Calculated properties

rhombohedral Ga₃In₂N₅ (space group R3m, #160) by PET-OMAD-S (machine-learned potential) -> lowest Γ-point phonon frequency excluding acoustic modes (imaginary reported as negative) 57.63 cm-1, mean κ_lat (T = 300 K) 49.72 W/(m K), κL perpendicular to c at 300 K 60.52 W/(m K), κl,avg (300 K, no isotope scattering) 52.60 W/(m K)
cubic ZnMg₃O₄ (space group Pm3̄m, #221), (001) plane strained biaxially by +2% by DFT (PBEsol) -> lowest Γ-point phonon frequency excluding acoustic modes (imaginary reported as negative) 164.8 cm-1, mean κ_lat (T = 300 K) 15.65 W/(m K), κL perpendicular to c at 300 K 14.49 W/(m K), c-axis κ_lat at 300 K 17.98 W/(m K), κl,avg (300 K, no isotope scattering) 16.07 W/(m K)